Simulation summary

* Pd2HfGe (Cmcm): r2SCAN meta-GGA energy above the hull (EAH) 97 meV atom⁻¹, cohesive energy 5.32 eV/atom, density of states at the Fermi level 0.57 per eV per atom, band-structure Sommerfeld coefficient γ_band 5.36 mJ/(mol K²), density ρ 11.7 g/cm^3, formation energy with SOC -0.708 eV/atom
* Be2B2O5 (P2_1, monoclinic): r²SCAN, harmonic, at constant volume C_v (r2SCAN, harmonic, T = 298 K) 104.4 J/(mol K)
* Sc4AgNi2Zn (R-3m, rhombohedral): PBEsol+DMFT electronic heat capacity coefficient 15.928 mJ/(mol K²)
* Ca2LaRuC4 (C2/m, monoclinic): r2SCAN meta-GGA energy above the hull (EAH) 72 meV atom⁻¹, cohesive energy 5.83 eV/atom, density of states at the Fermi level 0.34 per eV per atom, band-structure Sommerfeld coefficient γ_band 6.48 mJ/(mol K²), density ρ 4.53 g/cm^3